With r²SCAN+rVV10, we obtain for neutral Ge_Sn (2-fold site) in Sn2Ge2STe3 (space group Pm) (32-atom supercell) a maximum displacement of a host atom from its unrelaxed position of 0.152 Å.

With DFT (PBEsol), we obtain for neutral C_i in U3As4 (space group I-43d) (28-atom supercell) a maximum displacement of a host atom from its unrelaxed position of 0.232 Å.

Calculations on neutral Vac_N (site 5 of 5) in V2Zr5C2N5 (space group P1) (28-atom supercell) with DFT (r2SCAN) (remark: doubtful: the cells may differ in a second way, such as a distortion that only some of them made, so their differences needn't come from the stated change) yield a maximum displacement of a host atom from its unrelaxed position of 0.159 Å.

With DFT (r2SCAN), we obtain for neutral V_O (site 2 of 5) in FeZnPO5 (space group P-1) (32-atom supercell) a maximum displacement of a host atom from its unrelaxed position of 0.722 Å.